P-4m2 InGaSb2(001) [zincblende (100)]/P3_121 Te(10-10) heterostructure by r²SCAN+rVV10 with HSE06 band edges => VBM of InGaSb2 relative to Te 0.38 eV, CBM of InGaSb2 relative to Te 0.08 eV
aluminium antimonate in #30 by r²SCAN shifted to the HSE06 gap => direct optical absorption onset E_onset at 1 μm⁻¹ 4.25 eV, calculated E_onset − E_g 0.28 eV, direct optical absorption onset E_onset at 10 μm⁻¹ 5.79 eV, 589 nm absorption coefficient due to k-conserving transitions 0.00 per μm, ideal solar cell efficiency for a 0.5 μm thick absorber with direct absorption only 0.0 %
triclinic dimagnesium diborate, holes by r²SCAN + SOC (remark: The holes are so heavy that they may hop rather than move in bands, which the calculation assumes) => maximum PF/τ at room temperature 12 ×10¹⁰ W/(m K² s), maximum PF/τ at 600 K 11 ×10¹⁰ W/(m K² s), maximum PF/τ at 900 K 11 ×10¹⁰ W/(m K² s)
Ga5HfSc4 in #123 by r2SCAN => electronic density of states N(E_F) with SO coupling 0.59 per eV per atom
BaS2Sn in #6 by optB88-vdW => formation enthalpy -1.5 eV atom⁻¹
MgSiAsP in I212121, Nb on Si's site by r²SCAN with HSE06 band edges => 300 K emission peak width (FWHM) for capture of a CBM electron by the +1 charge state 0.21 eV
BaLaNiS3 in Cmcm by r²SCAN+rVV10 => single-crystal elastic constant C11 121 GPa, single-crystal elastic constant C12 41.5 GPa, single-crystal elastic constant C13 23.4 GPa, single-crystal elastic constant C22 60.8 GPa, single-crystal elastic constant C23 36.2 GPa, single-crystal elastic constant C33 109 GPa
A-site-ordered perovskite Cu3Mn4O12Tm by r²SCAN, with independent particles => extinction coefficient κ of the film at a wavelength of 193 nm 0.95, film refractive index at 193 nm 1.64
InLa14Y in #123 by r2SCAN => average Bader charge of La 0.09 e, average Bader charge of Y 0.33 e, average Bader charge of In -1.60 e
Br6KMnV in #15 by r²SCAN+U+rVV10 => net magnetization 0.8 Bohr magnetons per atom
AgBa2CuF2S2 in #115 by r2SCAN => largest purely electronic Pockels coefficient r_el 0.11 pm/V
Ba3HfO9Ti2 in #164 by r²SCAN + SOC => valence-band spin splitting 0.00 meV, k-linear spin-splitting coefficient of the valence band 0.00 eV Å, conduction-band spin-orbit splitting Δ_SO 0.057 eV, spin splitting of the conduction band 0.00 meV, spin-splitting strength α in the conduction band 0.00 eV Å